First-principles data

* A15 niobium-tin [Pm-3n, No. 223]: r2SCAN near-Fermi-level density of states (DOS, window half-width ≈ 0.2 eV) 1.355 states/eV per atom
* α-Mg3Bi2 [P-3m1]: LDA volume per atom 27.1 Å3/atom
* GaEuSi [P6_3/mmc, No. 194]: r2SCAN bulk modulus 65 GPa
* ordered K0.75Na1.25S [P-43m, No. 215]: LDA (remark: doubtful: the cell and its end members may not have kept one structure) mixing energy relative to Na2S and K2S in the Fm-3m structure 47.64 meV per atom
* epsilon-hafnium dihydride [I4/mmm, No. 139]: WC near-Fermi-level density of states (DOS, window half-width ≈ 0.4 eV) 0.184 states/eV per atom
* MnCoNi2B4 [Pmm2]: r2SCAN shear modulus of elasticity 151 GPa, tensile modulus 381 GPa
* BaMgGeS4 [I-4]: r2SCAN largest principal effective mass of holes 1.87 m_0, energy separation between the highest and second-highest valence bands at the VBM k-point 0.26 eV, minimum vertical separation between the two lowest conduction bands near the CBM 2.08 eV, minimum energy spacing between the highest and second-highest valence bands near the band edge 0.20 eV
* CuYS2 [Pnma, No. 62]: HSE06 calculated band gap E_g 2.66 eV